Simulation summary

| Compound | Space group | Case | Method | Remark | Result |
|---|---|---|---|---|---|
| ISe$_4$Tc$_3$ | P2$_1$/c | O at the I position | r2SCAN+rVV10 with HSE06 band edges | - | (−/0) charge transition level above the VBM 0.64 eV; (−/0) charge transition level below the CBM 0.81 eV |
| Hf$_2$N$_2$O | I4/mmm | O vacancy | HSE | further charges may be stable | (0/+) charge transition level above the VBM 1.68 eV; (0/+) charge transition level below the CBM 1.35 eV |
| Sr2YTaO6 | P21/c | interstitial H | r2SCAN with HSE06 band edges | - | (−/+) charge transition level above the VBM 4.17 eV; (−/+) charge transition level below the CBM 1.30 eV |
| wurtzite CdSe | P63mc | In on Cd's site | r2SCAN+rVV10 with HSE06 band edges | further charges may be stable | (0/+) charge transition level above the VBM 1.57 eV; (0/+) charge transition level below the CBM 0.02 eV |
| GeSe$_3$Tl$_2$ | P-1 | Sb at the Ge position | HSE | - | (−/+) charge transition level above the VBM 0.73 eV; (−/+) charge transition level below the CBM 0.87 eV |
| arsenic dioxide | Pnma | Cl at the O position, Wyckoff site 4c, atomic coordinates 0.25, 0.25, 0.06 | HSE | - | (−/+) charge transition level above the VBM 3.19 eV; (−/+) charge transition level below the CBM 2.34 eV |
| two-layer pseudowollastonite (CaSiO3) | C2/c | Li on Ca's site, site 8f at 0.09 0.24 0.5 | DD-RSH-CAM | further charges may be stable | (−/0) charge transition level above the VBM 2.77 eV; (−/0) charge transition level below the CBM 6.15 eV |
| BaC$_4$Mg$_3$O$_{12}$ | R32 | H interstitial | HSE | - | (−/+) charge transition level above the VBM 3.67 eV; (−/+) charge transition level below the CBM 3.14 eV |
| a-Hf$_{33.33}$O$_{66.67}$ | - | Al interstitial, averaged over sites | r²SCAN | the same calculation in HSE06 failed its lab check; a learned potential made the glass | (2+/3+) charge transition level above the VBM 3.66 eV; (+/2+) charge transition level above the VBM 3.38 eV; (+/3+) charge transition level above the VBM 3.52 eV |
| Ge$_3$Na$_2$P$_3$ | C2/m | Ge vacancy, Wyck. 4i, x/a = 0.33, y/b = 0, z/c = 0.24 | r2SCAN with HSE06 band edges | further charges may be stable | (0/+) charge transition level above the VBM 0.06 eV; (0/+) charge transition level below the CBM 1.67 eV; (2−/0) charge transition level above the VBM 1.72 eV; (2−/0) charge transition level below the CBM 0.01 eV |
| antimony trisulfide | C2/m | S vacancy, Wyck. 4i, x/a = 0.43, y/b = 0, z/c = 0.15 | r2SCAN+rVV10 with HSE06 band edges | further charges may be stable | (+/2+) charge transition level above the VBM 1.16 eV; (+/2+) charge transition level below the CBM 0.61 eV; (0/+) charge transition level above the VBM 1.17 eV; (0/+) charge transition level below the CBM 0.60 eV; (2−/0) charge transition level above the VBM 1.23 eV; (2−/0) charge transition level below the CBM 0.54 eV |
| CuGeSe$_7$Y$_3$ | P6$_3$ | H interstitial | HSE | - | (−/+) charge transition level above the VBM 1.12 eV; (−/+) charge transition level below the CBM 0.94 eV |
| Pb2ZrTiO6 | R3m | As on O's site, site 9b at 0.18 0.82 0.8 | r2SCAN with HSE06 band edges | further charges may be stable | (−/3+) charge transition level above the VBM 2.14 eV; (−/3+) charge transition level below the CBM 1.74 eV |
| BeHgS$_2$ | I-42d | Li at the Hg position | DD-RSH-CAM | - | (−/+) charge transition level above the VBM 0.71 eV; (−/+) charge transition level below the CBM 2.14 eV |
| As$_2$S$_2$Se | P2$_1$/c | Se self-interstitial | HSE | further charges may be stable | (0/2+) charge transition level above the VBM 0.21 eV; (0/2+) charge transition level below the CBM 1.58 eV |
| In2S3 | R-3c | Sn on In's site | HSE | - | (0/+) charge transition level above the VBM 1.39 eV; (0/+) charge transition level below the CBM 0.00 eV |
| ZnAlON | Pmc21 | Si on Al's site | r2SCAN with HSE06 band edges | - | (0/+) charge transition level above the VBM 3.40 eV; (0/+) charge transition level below the CBM 0.05 eV |
| lithium hexachloroniobate | R-3 | Li vacancy | r2SCAN+rVV10 with HSE06 band edges | The perfect crystal gains by a distortion that a defect or a carrier set off in another calculation, so it is probably unstable at 0 K, and these numbers are for the undistorted form | (0/+) charge transition level above the VBM 0.72 eV; (0/+) charge transition level below the CBM 2.41 eV; (−/0) charge transition level above the VBM 0.92 eV; (−/0) charge transition level below the CBM 2.21 eV |
| MgO$_2$Zn | P3m1 | Cl at the O position, at (0, 0, 0.61), Wyckoff 1a | HSE | - | (0/+) charge transition level above the VBM 3.46 eV; (0/+) charge transition level below the CBM 0.08 eV |
| HfZrO4 | Pc | Mg on Hf's site next to Sr on Hf's site, an ordered alloy | HSE | the host may rearrange around Mg_Hf–Sr_Hf(+1) | (0/+) charge transition level above the VBM 0.79 eV; (0/+) charge transition level below the CBM 4.79 eV |
| Li$_2$NbO$_6$Ta | R3 | W at the Nb position | HSE | further charges may be stable | (0/+) charge transition level above the VBM 4.08 eV; (0/+) charge transition level below the CBM 1.07 eV |
| hafnon (hafnium silicate) | - | Hf vacancy | r²SCAN | the host may rearrange around v_Hf(+1) | (0/+) charge transition level above the VBM 0.23 eV |
| CuGaLa$_2$Se$_5$ | Cmc2$_1$ | Cu antisite on the Ga site | r2SCAN+rVV10 with HSE06 band edges | further charges may be stable | (2−/−) charge transition level above the VBM 0.76 eV; (2−/−) charge transition level below the CBM 0.65 eV |
| sinoite (disilicon dinitride oxide) | - | complex formed by F at the O position and F at the O position | r²SCAN | - | (0/2+) charge transition level above the VBM 2.58 eV; (2−/0) charge transition level above the VBM 3.75 eV |